Simulation summary

* tetragonal Ag2HgSiTe4 [I-42m, no. 121]: DFT (r2SCAN) directionally averaged linear coefficient of thermal expansion (CTE) at 300 K 8.087 ppm/°C, Grüneisen parameter at 300 K 0.853, C_p at 300 K 192.96 J/(mol K), third-law entropy at 298.15 K 375.76 J/(mol K)
* tetragonal TiW [I41/amd, no. 141]: PBEsol+DMFT Sommerfeld coefficient γ 8.682 mJ/(mol K²)
* cubic CuRh5Se8 [F-43m, no. 216]: DFT (r2SCAN) distance to the convex hull 28 meV/atom, atomisation energy per atom 4.13 eV/atom, D(E_F) 0.46 per eV per atom, unrenormalised electronic heat capacity coefficient 15.3 mJ/(mol K²), ρ 7.33 g cm⁻³
* amorphous Ta93Si7 oxide: r²SCAN+rVV10 (remark: a learned potential made the glass) phonon contribution to the entropy at 300 K 2.43 k_B per atom, zero point energy E_ZP 73.7 meV/atom
* orthorhombic Ti3NbB4 [Amm2, no. 38]: DFT (r2SCAN) distance to the convex hull 1 meV/atom, atomisation energy per atom 6.54 eV/atom, D(E_F) 0.45 per eV per atom, unrenormalised electronic heat capacity coefficient 8.40 mJ/(mol K²), ρ 5.38 g cm⁻³
* tetragonal YTi2Mn3 [P4/mmm, no. 123]: PBEsol+DMFT Sommerfeld coefficient γ 53.298 mJ/(mol K²)
* Ni6Zn2N, (111) slab, slab thickness of about 12 Å, surface indexed in the ordered cell: PBEsol+DMFT Sommerfeld coefficient γ 17.235 mJ/(mol K²)
* tetragonal Ta4NbW4 [I4/mmm, no. 139]: DFT (r2SCAN) distance to the convex hull 37 meV/atom, atomisation energy per atom 7.85 eV/atom, D(E_F) 0.83 per eV per atom, unrenormalised electronic heat capacity coefficient 17.73 mJ/(mol K²), ρ 16.93 g cm⁻³, heat of formation with spin-orbit effects included -0.057 eV/atom